Simulation summary

* Co2RuSb4 (Pc): r2SCAN+rVV10 net magnetic moment μ 0.00 μ_B/atom
* K$_{3}$Fe$_{5}$F$_{15}$ (Pbam): r2SCAN+U net magnetic moment μ 0.01 μ_B/atom
* ordered Ba$_{0.25}$Sr$_{0.75}$SiO$_{3}$ (C2): r2SCAN net magnetic moment μ 0.00 μ_B/atom
* CrF$_{2}$ (P2$_{1}$/c): SCAN (remark: in its own antiferromagnetic order) net magnetic moment μ 0.00 μ_B/atom
* Ba$_{2}$UCrO$_{6}$ (P4/mmm), P4/mmm order with 67% unlike pairs: PBEsol net magnetic moment μ 0.40 μ_B/atom
* InGaAlVAs$_{4}$ (Pm), +2.4% uniaxial strain along [100], other dimensions held: r2SCAN0 net magnetic moment μ 0.25 μ_B/atom
* Tl$_{2}$UO$_{6}$ (P321): r2SCAN net magnetic moment μ 0.00 μ_B/atom
* ZnSe (Amm2): r2SCAN+rVV10 net magnetic moment μ 0.00 μ_B/atom
* ScTa$_{2}$VRu$_{4}$ (P4/mmm): HSE06 net magnetic moment μ 0.24 μ_B/atom
* ordered K$_{1.5}$Na$_{0.5}$CoCl$_{4}$ (P$\bar{3}$m1): r2SCAN+U+rVV10 net magnetic moment μ 0.00 μ_B/atom
* Sc$_{2}$Pt$_{3}$Si$_{5}$ (Cmc2$_{1}$): r2SCAN net magnetic moment μ 0.00 μ_B/atom
* BaMnP$_{2}$O$_{7}$ (P2$_{1}$/c): r2SCAN+U net magnetic moment μ 0.00 μ_B/atom
* MnAu$_{9}$Co$_{2}$ (P4/mmm): PBEsol+SOC net magnetic moment μ 0.64 μ_B/atom
* Sr3ZnO (Pm-3m): r2SCAN+rVV10 net magnetic moment μ 0.00 μ_B/atom
* Fr$_{2}$PdBr$_{5}$ (P4/mmm): r2SCAN+rVV10 net magnetic moment μ 0.00 μ_B/atom
* ScAuZn (Cmcm): r2SCAN net magnetic moment μ 0.00 μ_B/atom
* TlAgInCl6 (C2, No. 5): r2SCAN+rVV10 net magnetic moment μ 0.00 μ_B/atom
* NaPb2CeTe4 (P2/m): r2SCAN+rVV10 net magnetic moment μ 0.12 μ_B/atom
* MnNi$_{4}$Al$_{3}$ (R$\bar{3}$m): r2SCAN net magnetic moment μ 0.00 μ_B/atom
* K$_{2}$HgPu$_{3}$O$_{12}$ (P$\bar{1}$): r2SCAN+U net magnetic moment μ 0.11 μ_B/atom
* VCr$_{3}$Ir$_{12}$ (P4/mmm): r2SCAN net magnetic moment μ 0.27 μ_B/atom
* GdVO$_{4}$(100) surface (I4$_{1}$/amd), 3.6 Å film: HSE12s net magnetic moment μ 1.17 μ_B/atom
* TaNiB2 (Pnma): r2SCAN net magnetic moment μ 0.00 μ_B/atom
* CaHfW$_{2}$N$_{6}$ (C2/c): HSE06 net magnetic moment μ 0.00 μ_B/atom
* Sc2GaS (Cmcm): r2SCAN+rVV10 net magnetic moment μ 0.00 μ_B/atom
* L21 Ni$_{2}$NbAl: r2SCAN net magnetic moment μ 0.00 μ_B/atom
* ZrMn$_{11}$B (P1): r2SCAN net magnetic moment μ 0.00 μ_B/atom
* SrCd2Cl6 (Pbcn): r2SCAN+rVV10 net magnetic moment μ 0.00 μ_B/atom
* U$_{2}$Ni$_{2}$In (P4/mbm), +2.4% biaxial strain in the (001) plane, other dimensions held: r2SCAN net magnetic moment μ 0.78 μ_B/atom
* BaCoCu$_{2}$ (R$\bar{3}$m): r2SCAN+rVV10 net magnetic moment μ 0.53 μ_B/atom
* CaFe$_{2}$B$_{2}$ (I4/mmm), at 2 GPa: PBEsol net magnetic moment μ 0.32 μ_B/atom
* Co$_{2}$Ni$_{3}$ (I4/mmm), on the lattice of Rh2Ni3: vdW-DF-cx net magnetic moment μ 1.10 μ_B/atom